Q: What does GGA-PBEsol give for Sn2BO3Br (space group #150)?
A: The volume of the conventional unit cell is 132.3 Å³ and the number of formula units Z is 1.

Task: estimate the r2SCAN+rVV10 result for PtVO4 (space group #109).
Answer: cell volume V (24 atoms) 246.5 Å³

Q: What does rigid-ion Morse (force field) give for MgZn2O3 (space group #186)?
A: The cell volume V is 141.3 Å³, the number of atoms in the cell is 12 and the volume per atom is 11.77 Å³.

Q: What does r²SCAN give for Ag4SiGeSe2S4 (space group #8)?
A: The cell volume V (24 atoms) is 552.8 Å³.

Task: estimate the r2SCAN+rVV10 result for cadmium dichloride (space group #115).
Answer: volume of the unit cell 82.43 Å³ and number of formula units Z 1

Q: What does GGA-PBEsol give for Pb2TiHfO6 (space group #123)?
A: The unit cell volume is 131.1 Å³, the number of formula units Z is 1 and the volume per atom is 13.11 Å³.

Task: estimate the MACE-MPA-0 (machine-learned potential) result for ordered ScTe0.5S0.5 (space group #194).
Answer: unit cell volume (8 atoms) 169.8 Å³ and volume per atom 21.22 Å³

Task: estimate the MACE-MPA-0 (machine-learned potential) result for Pt2AgCu3 (space group #6).
Answer: unit cell volume 85.90 Å³ and number of formula units Z 1